Simulation summary

Crystal	Space group	Case	Functional	Result
β-indium monoselenide	-	Pd-on-In substitution	the study of a defect (r2SCAN+rVV10, along one configuration coordinate)	width of the defect's emission band at half its height, at 300 K 0.29 eV
4H-tin(IV) sulfide	P6_3mc	Bi-on-Sn substitution	the study of a defect (r2SCAN+rVV10, along one configuration coordinate)	width of the defect's emission band at half its height, at 300 K 0.30 eV; defect's Huang-Rhys factor 8.9
MgS	F-43m	Ag on Mg's site	the study of a defect (r2SCAN, along one configuration coordinate)	width of the defect's emission band at half its height, at 300 K 0.37 eV; defect's Huang-Rhys factor 9.5
MgCdSe2	P-4m2	Na-on-Cd substitution	the study of a defect (r2SCAN+rVV10, along one configuration coordinate)	width of the defect's emission band at half its height, at 300 K 0.36 eV; defect's Huang-Rhys factor 16.6
Ga7Te10	R32	Ni-on-Ga substitution	the study of a defect (r2SCAN+rVV10, along one configuration coordinate)	width of the defect's emission band at half its height, at 300 K 0.33 eV; defect's Huang-Rhys factor 47.6